palladium diarsenide (PdAs<sub>2</sub>) in C2/c, no. 15 by DFT (r2SCAN) → K/μ 1.91, longitudinal speed of sound 4.60 km/s, transverse sound velocity 2.55 km/s, Debye-averaged speed of sound 2.84 km/s, characteristic Debye temperature Θ 312 K, amorphous limit of the lattice thermal conductivity 0.73 W/mK
amorphous Hf88Si12 oxynitride with 50% N by r2SCAN+rVV10 (remark: a learned potential made the glass; this method failed its lab check; its conductivities tend to be low) → harmonic (Allen-Feldman) thermal conductivity at 100 K 0.386 W/mK, harmonic (Allen-Feldman) thermal conductivity at 150 K 0.525 W/mK, harmonic (Allen-Feldman) thermal conductivity at 200 K 0.636 W/mK, harmonic (Allen-Feldman) thermal conductivity at 250 K 0.720 W/mK, harmonic (Allen-Feldman) thermal conductivity at 400 K 0.861 W/mK, harmonic (Allen-Feldman) thermal conductivity at 500 K 0.906 W/mK
TaVO<sub>5</sub> in P2<sub>1</sub>/c, no. 14, Ti<sub>Ta</sub> center, 4e (0.44, 0.75, 0.8), under optimal growth conditions for forming this defect by r2SCAN with HSE06 band edges → E<sub>form</sub> at the VBM (q = +3) -0.76 eV, E<sub>form</sub> at the VBM (q = 0) 1.99 eV, E<sub>form</sub> at the VBM (q = -1) 2.81 eV
Sr2Ir4GaGe3 in P-4m2 by DFT (r2SCAN) → N(E<sub>F</sub>) with SOC 0.41 per eV per atom
Fr<sub>2</sub>KZrOF<sub>5</sub> in I4mm, no. 107 by DFT (r2SCAN) → E<sub>f</sub> -3.35 eV per atom
La(CN<sub>2</sub>)F in Cmcm, no. 63 by DFT (r2SCAN) → calculated density 4.95 g/cc, energy relative to competing phases -18 meV atom⁻¹, cohesive energy E<sub>c</sub> 6.30 eV per atom
Rb6Sn5I6F10 in C2/m by r2SCAN+rVV10 → single-crystal elastic constant C46 0.0 GPa
K<sub>2</sub>SnAs<sub>2</sub>S<sub>6</sub> in P-3, no. 147, holes by r2SCAN+SOC → Seebeck coefficient S at T = 600 K and doping concentration 1e+18 cm⁻³ 766 μV/K, Seebeck coefficient S at T = 600 K and doping concentration 1e+19 cm⁻³ 567 μV/K, Seebeck coefficient S at T = 600 K and doping concentration 1e+20 cm⁻³ 369 μV/K, Seebeck coefficient S at T = 600 K and doping concentration 1e+21 cm⁻³ 170 μV/K
amorphous SiO<sub>2</sub>-La<sub>2</sub>O<sub>3</sub>-Ta<sub>2</sub>O<sub>5</sub> (molar ratio 72.6:14.6:12.7) by hybrid DFT (HSE06) (remark: a learned potential made the glass) → calculated E<sub>g</sub> (with band tails) 5.318 eV
C<sub>7</sub>H<sub>7</sub>IO<sub>4</sub> in P-1, no. 2 by PBEsol+D3 (remark: doubtful: it includes the strain energy of another functional's geometry) → E<sub>f</sub> -0.48 eV per atom
BaYAg<sub>10</sub> in Pmmm, no. 47 by DFT (r2SCAN) → ρ × λ (worst axis) 23.6 ×10⁻¹⁶ Ω m²
L12 VPd<sub>3</sub>, uniaxially strained by +0.75% along [111] by hybrid DFT (HSE06) (remark: not the ground state) → calculated E<sub>gap</sub> 0.00 eV